First-principles data

CuCaSi (#187)
functional: DFT-r2SCAN
minimum plasma energy over polarizations: 3.83 eV
solar absorptivity of a planar surface: 40 %
LSPR quality factor −ε′/ε″ (λ = 555 nm): 0.63
reflectance at 555 nm: 67 %
ΔR between polarizations at 555 nm: 36 points